First-principles data

cubic SiGe(110) with a cubic NdSe(100) overlayer
functional: r2SCAN+rVV10
shortest interatomic distance across the interface: 2.81 angstrom
interface dipole: -2.70 eV

cubic AlAs(100) with a hexagonal WN(10-12) overlayer
functional: r2SCAN+rVV10
shortest interatomic distance across the interface: 2.52 angstrom
interface dipole: -1.40 eV

trigonal ZrSe2(0001) with a MoSi2-type TaNi2(110) overlayer
functional: r2SCAN+rVV10
shortest interatomic distance across the interface: 2.51 angstrom
interface dipole: -0.337 eV

wolframite InNbO4(110) with a hexagonal WB2(0001) overlayer
functional: r2SCAN+rVV10
shortest interatomic distance across the interface: 2.04 angstrom
interface dipole: 0.71 eV

monoclinic Te2O5(001) with a tetragonal PdHg(110) overlayer
functional: r2SCAN+rVV10
shortest interatomic distance across the interface: 2.28 angstrom
interface dipole: -0.65 eV

Pbcn FeAl3Si2(001) on Pnma SrSnO3(101), fit 2
functional: r2SCAN+rVV10
shortest interatomic distance across the interface: 1.74 angstrom
interface dipole: 1.42 eV

I41/amd Sn(110) on Pmn21 Cu2CdSiSe4(010)
functional: r2SCAN+rVV10
shortest interatomic distance across the interface: 2.60 angstrom
interface dipole: 0.142 eV

P6/mmm LaGa2(0001) on R-3c Cr2O3(0001)
functional: r2SCAN+rVV10
shortest interatomic distance across the interface: 2.40 angstrom
interface dipole: 1.00 eV

loellingite FeAs2(101) with a fcc Pt(100) overlayer
functional: r2SCAN+rVV10
shortest interatomic distance across the interface: 2.34 angstrom
interface dipole: 0.952 eV

cubic InSb(110) with a fcc Co(111) overlayer
functional: r2SCAN+rVV10
shortest interatomic distance across the interface: 2.52 angstrom
interface dipole: 0.885 eV

rock-salt TmN(100) with a cubic YSb(100) overlayer
functional: r2SCAN+rVV10
shortest interatomic distance across the interface: 2.29 angstrom
interface dipole: 0.79 eV

cubic Mg2Ge(110) with a rutile IrO2(100) overlayer
functional: r2SCAN+rVV10
shortest interatomic distance across the interface: 1.93 angstrom
interface dipole: 2.40 eV

cubic BaO(100) with a cubic Yb(100) overlayer
functional: r2SCAN+rVV10
shortest interatomic distance across the interface: 2.22 angstrom
interface dipole: 1.84 eV

cubic BeS(110) with a fcc Pt(110) overlayer
functional: r2SCAN+rVV10
shortest interatomic distance across the interface: 2.26 angstrom
interface dipole: 0.214 eV

rhombohedral KLaO2(10-14) with a bcc Nb(110) overlayer, fit 3
functional: r2SCAN+rVV10
shortest interatomic distance across the interface: 2.05 angstrom
interface dipole: 4.30 eV

hexagonal BN(0001) with a β-Mo2N(001) overlayer
functional: r2SCAN+rVV10
shortest interatomic distance across the interface: 2.37 angstrom
interface dipole: 0.848 eV

tetragonal Cu2WS4(001) with a rock-salt NdS(100) overlayer
functional: r2SCAN+rVV10
shortest interatomic distance across the interface: 2.84 angstrom
interface dipole: -1.98 eV

cubic HfO2(111) with a B2 TbMg(111) overlayer, fit 2
functional: r2SCAN+rVV10
shortest interatomic distance across the interface: 2.18 angstrom
interface dipole: -0.467 eV

Fm-3m Cu(110) on F-43m BP(110)
functional: r2SCAN+rVV10
shortest interatomic distance across the interface: 2.09 angstrom
interface dipole: -0.904 eV

hexagonal LiO(10-12) with a rock-salt InTe(100) overlayer
functional: r2SCAN+rVV10
shortest interatomic distance across the interface: 2.30 angstrom
interface dipole: 0.86 eV

Fm-3m Au(111) on P63/m Si3N4(10-10)
functional: r2SCAN+rVV10
shortest interatomic distance across the interface: 2.20 angstrom
interface dipole: -1.46 eV

P63/mmc Ta2GaC(0001) on P63/mmc MoTe2(0001)
functional: r2SCAN+rVV10
shortest interatomic distance across the interface: 2.84 angstrom
interface dipole: 0.73 eV

Fm-3m Ag(111) on R-3 NiTiO3(0001)
functional: r2SCAN+rVV10
shortest interatomic distance across the interface: 2.67 angstrom
interface dipole: 0.40 eV

Pnma SrCaSi(100) on Fd-3m Si(111)
functional: r2SCAN+rVV10
shortest interatomic distance across the interface: 2.51 angstrom

Im-3m Ta(110) on R-3c Al2O3(01-12), fit 2
functional: r2SCAN+rVV10
shortest interatomic distance across the interface: 2.09 angstrom
interface dipole: 1.38 eV

cubic Sc4C3(100) with an anti-PbCl2-type Cs2S(100) overlayer
functional: r2SCAN+rVV10
shortest interatomic distance across the interface: 2.51 angstrom

tetragonal SnO(001) with a hexagonal Hf5Ge3(10-10) overlayer
functional: r2SCAN+rVV10
shortest interatomic distance across the interface: 2.91 angstrom
interface dipole: -0.151 eV

rhombohedral NaErS2(10-14) with a monoclinic HfTe3(001) overlayer
functional: r2SCAN+rVV10
shortest interatomic distance across the interface: 3.35 angstrom
interface dipole: -0.17 eV

orthorhombic CaZrO3(010) with a cubic LaPt2(100) overlayer, fit 2
functional: r2SCAN+rVV10
shortest interatomic distance across the interface: 2.41 angstrom
interface dipole: 0.546 eV

Pnma Ni2Si(001) on I4/mmm Ba2ZrS4(001)
functional: r2SCAN+rVV10
shortest interatomic distance across the interface: 2.16 angstrom
interface dipole: 1.71 eV

cubic CdSe(100) with a tetragonal AlInAs2(001) [zincblende (100)] overlayer, fit 4
functional: r2SCAN+rVV10
shortest interatomic distance across the interface: 2.55 angstrom

cubic BeSe(110) with a SiO2(110) (I-42d) overlayer
functional: r2SCAN+rVV10
shortest interatomic distance across the interface: 1.46 angstrom